Computed values

| Formula | Symmetry | System | Method | Remark | Result |
|---|---|---|---|---|---|
| ScSbSe₃ | P2₁/m, No. 11 | substitutional Te impurity at the Sb site (TeSb) | HSE06 | - | (+1/−1) level relative to the valence band maximum 0.34 eV; (+1/−1) level's depth below the conduction band minimum 0.79 eV |
| Mg₂HgZnSe₄ | I4̄2m, No. 121 | substitutional Li impurity at the Zn site (LiZn) | HSE06 | - | (+1/−1) level relative to the valence band maximum 0.55 eV; (+1/−1) level's depth below the conduction band minimum 1.58 eV |
| Ca₃Al₂P₄ | C2/c, No. 15 | P-on-Al antisite (PAl) | r2SCAN with HSE06 band edges | further charges may be stable | (+2/0) level relative to the valence band maximum 0.75 eV; (+2/0) level's depth below the conduction band minimum 1.18 eV; (0/−2) level relative to the valence band maximum 1.41 eV; (0/−2) level's depth below the conduction band minimum 0.52 eV |
| w-AlN | - | Ti interstitial defect (Tiᵢ) | HSE06 | - | (+4/+3) level relative to the valence band maximum 0.76 eV; (+4/+3) level's depth below the conduction band minimum 4.84 eV; (+3/+2) level relative to the valence band maximum 2.20 eV; (+3/+2) level's depth below the conduction band minimum 3.40 eV; (+2/+1) level relative to the valence band maximum 3.90 eV; (+2/+1) level's depth below the conduction band minimum 1.70 eV |
| RuAsTe | P2₁/c, No. 14 | substitutional I impurity at the Te site (ITe) | HSE06 | further charges may be stable | (+1/0) level relative to the valence band maximum 1.62 eV; (+1/0) level's depth below the conduction band minimum 0.02 eV |
| cubic double perovskite Ba₂MgWO₆ | - | substitutional Co impurity at the Mg site (CoMg) | r2SCAN with HSE06 band edges | further charges may be stable | (0/−1) level relative to the valence band maximum 3.42 eV |
| BaSO4 | Pnma | Sr on Ba's site | DD-RSH-CAM | - | (0/−2) level relative to the valence band maximum 8.36 eV; (0/−2) level's depth below the conduction band minimum 2.30 eV |
| Zn₂MoO₄(TeO₃) | P2₁, No. 4 | substitutional Li impurity at the Zn site (LiZn), Wyck. 2a, frac. coords. 0.02 0 0.26 | r2SCAN with HSE06 band edges | - | (+1/−1) level relative to the valence band maximum 1.22 eV; (+1/−1) level's depth below the conduction band minimum 3.58 eV |
| Sr₆YAl(BO₃)₆ | R3̄, No. 148 | O vacancy defect (VO), Wyckoff position 18f (0.01, 0.26, 0.2) | DD-RSH-CAM | - | (+2/0) level relative to the valence band maximum 5.44 eV; (+2/0) level's depth below the conduction band minimum 3.45 eV; (0/−1) level relative to the valence band maximum 7.60 eV; (0/−1) level's depth below the conduction band minimum 1.30 eV; (−1/−2) level relative to the valence band maximum 8.05 eV; (−1/−2) level's depth below the conduction band minimum 0.85 eV |
| ScGa₇N₈ | Cm, No. 8 | Sc vacancy defect (VSc) | r2SCAN with HSE06 band edges | - | (0/−1) level relative to the valence band maximum 1.85 eV; (0/−1) level's depth below the conduction band minimum 1.54 eV; (−2/−3) level relative to the valence band maximum 2.65 eV; (−2/−3) level's depth below the conduction band minimum 0.73 eV |
| K2ZrGe2O7 | C2/c | F on O's site, site 8f at 0.13 0.06 0.46 | HSE06 | - | (+1/−1) level relative to the valence band maximum 4.27 eV; (+1/−1) level's depth below the conduction band minimum 1.67 eV |
| tetradymite-type Bi₂Te₂Se | - | Te-on-Bi antisite (TeBi) | HSE06 | further charges may be stable | (+1/0) level relative to the valence band maximum 0.71 eV; (+1/0) level's depth below the conduction band minimum 0.00 eV |
| HfO₂ | Pca2₁, No. 29 | Sr–vacancy complex (SrHf–VO) | PBE0 | the host may rearrange around Sr_Hf–v_O(+2) | (+2/0) level relative to the valence band maximum 1.06 eV |
| half-Heusler HfNiSn | F-43m | Ga on Sn's site | r2SCAN with HSE06 band edges | - | (0/−1) level relative to the valence band maximum 0.03 eV; (0/−1) level's depth below the conduction band minimum 0.43 eV |
| defect chalcopyrite CdAl₂Te₄ | - | substitutional Mg impurity at the Al site (MgAl), Wyckoff position 2c at (0, 0.5, 0.25) | r2SCAN+rVV10 with HSE06 band edges | further charges may be stable | (0/−1) level relative to the valence band maximum 0.43 eV; (0/−1) level's depth below the conduction band minimum 2.14 eV |
| clinopyroxene ZnSiO3 | C2/c | F on O's site, site 8f at 0.12 0.26 0.13 | r2SCAN with HSE06 band edges | - | (+1/0) level relative to the valence band maximum 4.49 eV; (+1/0) level's depth below the conduction band minimum 1.06 eV |
| Cd₂(SO₄)(OH)₂ | C2/c, No. 15 | substitutional C impurity at the O site (CO), Wyckoff position 8f (0.11, 0.42, 0.41) | HSE06 | - | (+2/+1) level relative to the valence band maximum 2.36 eV; (+2/+1) level's depth below the conduction band minimum 2.21 eV; (−1/−2) level relative to the valence band maximum 4.07 eV; (−1/−2) level's depth below the conduction band minimum 0.50 eV |
| CdMoTeO₆ | P4̄2₁m, No. 113 | Te-on-Cd antisite (TeCd) | HSE06 | - | (+4/+2) level relative to the valence band maximum 1.55 eV; (+4/+2) level's depth below the conduction band minimum 2.77 eV |
| Ca₂MgAs₂ | Cmc2₁, No. 36 | substitutional Al impurity at the Mg site (AlMg) | HSE06 | - | (+1/0) level relative to the valence band maximum 1.87 eV; (+1/0) level's depth below the conduction band minimum 0.02 eV |
| HgZn₃Te₄ | Pmn2₁, No. 31 | Te-on-Zn antisite (TeZn), Wyck. 2a, frac. coords. 0 0.83 0.5 | HSE06 | - | (+2/+1) level relative to the valence band maximum 0.16 eV; (+2/+1) level's depth below the conduction band minimum 1.48 eV; (+1/0) level relative to the valence band maximum 0.36 eV; (+1/0) level's depth below the conduction band minimum 1.29 eV; (0/−2) level relative to the valence band maximum 1.24 eV; (0/−2) level's depth below the conduction band minimum 0.41 eV |
| chalcopyrite InAlAs₂ | - | As vacancy defect (VAs) | DD-RSH-CAM | further charges may be stable | (+3/+1) level relative to the valence band maximum 0.14 eV; (+3/+1) level's depth below the conduction band minimum 1.65 eV; (+1/−1) level relative to the valence band maximum 1.34 eV; (+1/−1) level's depth below the conduction band minimum 0.46 eV |
| AgBiCr₂O₈ | I4̄, No. 82 | substitutional N impurity at the O site (NO), Wyckoff site 8g, x = 0.13, y = 0.74, z = 0.83 | r2SCAN with HSE06 band edges | By its imaginary polar vibration the perfect crystal would distort at 0 K, and these numbers are for the undistorted form | (+3/+2) level relative to the valence band maximum 0.94 eV; (+3/+2) level's depth below the conduction band minimum 1.60 eV |
| Tb3WO6(BO3) | P63 | F on O's site, site 6c at 0.2 0.73 0.67 | HSE06 | further charges may be stable; 4f levels left out | (+1/0) level relative to the valence band maximum 3.92 eV; (+1/0) level's depth below the conduction band minimum 0.94 eV |
| BaNiO₂ | Cmcm, No. 63 | substitutional F impurity at the O site (FO) | HSE06 | - | (+1/0) level relative to the valence band maximum 1.28 eV; (+1/0) level's depth below the conduction band minimum 1.40 eV; (0/−1) level relative to the valence band maximum 1.86 eV; (0/−1) level's depth below the conduction band minimum 0.82 eV |
| GeO | Pca2₁, No. 29 | substitutional Ni impurity at the Ge site (NiGe) | r2SCAN+rVV10 with HSE06 band edges | - | (0/−1) level relative to the valence band maximum 1.21 eV; (0/−1) level's depth below the conduction band minimum 1.50 eV; (−1/−2) level relative to the valence band maximum 1.38 eV; (−1/−2) level's depth below the conduction band minimum 1.33 eV |
| C₁₀H₁₄N₈O₄S₂ | P2₁/c, No. 14 | N vacancy defect (VN), 4e Wyckoff site, (x, y, z) = (0.04, 0.16, 0.6) | r2SCAN+rVV10 with HSE06 band edges | further charges may be stable | (+1/0) level relative to the valence band maximum 1.52 eV; (+1/0) level's depth below the conduction band minimum 3.47 eV; (0/−1) level relative to the valence band maximum 2.62 eV; (0/−1) level's depth below the conduction band minimum 2.36 eV |
| Y₂(CO₃)₃ | I2₁3, No. 199 | interstitial Y (Yᵢ) | HSE06 | further charges may be stable | (+3/+1) level relative to the valence band maximum 4.50 eV; (+3/+1) level's depth below the conduction band minimum 3.23 eV; (+1/−1) level relative to the valence band maximum 5.75 eV; (+1/−1) level's depth below the conduction band minimum 1.98 eV; (−1/−3) level relative to the valence band maximum 6.70 eV; (−1/−3) level's depth below the conduction band minimum 1.03 eV |
| As₂O₅ | P4₁2₁2, No. 92 | As vacancy defect (VAs), Wyck. 4a, frac. coords. 0.1 0.1 0 | HSE06 | - | (+3/+1) level relative to the valence band maximum 1.03 eV; (+3/+1) level's depth below the conduction band minimum 2.65 eV; (+1/0) level relative to the valence band maximum 1.95 eV; (+1/0) level's depth below the conduction band minimum 1.74 eV; (0/−1) level relative to the valence band maximum 2.30 eV; (0/−1) level's depth below the conduction band minimum 1.39 eV |
| Ga2GeSe | I-42d | B on Ge's site | r2SCAN with HSE06 band edges | - | (0/−1) level relative to the valence band maximum 0.03 eV; (0/−1) level's depth below the conduction band minimum 1.17 eV |
| Sr2CaBN3 | P4/mmm | Si on B's site | HSE06 | further charges may be stable | (0/−1) level relative to the valence band maximum 0.34 eV; (0/−1) level's depth below the conduction band minimum 1.35 eV; (−1/−2) level relative to the valence band maximum 1.67 eV; (−1/−2) level's depth below the conduction band minimum 0.03 eV |
| Rb₄Th₂(P₂Se₆)₃ | P1̄, No. 2 | P vacancy defect (VP), 2i Wyckoff site with reduced coordinates (0.22, 0.09, 0.85) | r2SCAN+rVV10 with HSE06 band edges | further charges may be stable | (+1/−1) level relative to the valence band maximum 1.20 eV; (+1/−1) level's depth below the conduction band minimum 1.14 eV |
| Li₂HfO₃ | C2/c, No. 15 | substitutional Nd impurity at the Li site (NdLi), 4e Wyckoff site, (x, y, z) = (0, 0.24, 0.25) | HSE06 | 4f levels left out | (+2/+1) level relative to the valence band maximum 5.09 eV; (+2/+1) level's depth below the conduction band minimum 0.93 eV; (+1/0) level relative to the valence band maximum 5.29 eV; (+1/0) level's depth below the conduction band minimum 0.73 eV; (0/−1) level relative to the valence band maximum 5.72 eV; (0/−1) level's depth below the conduction band minimum 0.30 eV |